First-principles data

| formula | space group | theory | calculated band gap [eV] |
|---|---|---|---|
| Pb2Sn2HgS5 | Cm | HSE | 1.03 |